{"formula": "Mg3Sb2", "sg": "C2/m", "xc": "optB88-vdW", "cell volume (10 atoms) [Å³]": 269.3}
{"formula": "monoclinic LiLuO2 (lithium lutetium oxide)", "sg": "Cm", "xc": "r2SCAN", "cell volume (40 atoms) [Å³]": 471.2, "volume per atom [Å³]": 11.78}
{"formula": "trigonal Lu2O2Te", "sg": "P-3m1", "xc": "PBEsol", "cell volume (5 atoms) [Å³]": 87.06, "volume per atom [Å³]": 17.41}
{"formula": "hexagonal Li6CSe", "sg": "P-6m2", "xc": "PET-OMat-S (machine-learned potential)", "cell volume (Z = 1) [Å³]": 107.0}
{"formula": "cubic LiInC (lithium indium carbide)", "sg": "F-43m", "xc": "PET-OMat-S+D3(BJ) (machine-learned potential)", "cell volume (12 atoms) [Å³]": 154.0}
{"formula": "rhombohedral CuScAsCl", "sg": "R3m", "xc": "optB88-vdW", "cell volume (hexagonal axes, 12 atoms) [Å³]": 276.9}
{"formula": "monoclinic RbCuFeF7 (rubidium copper iron fluoride)", "sg": "C2", "xc": "r2SCAN+U", "cell volume (Z = 8) [Å³]": 1112}
{"formula": "orthorhombic Ba3GeO", "sg": "Imma", "xc": "PBEsol", "cell volume [Å³]": 594.7, "number of atoms in the cell": 20}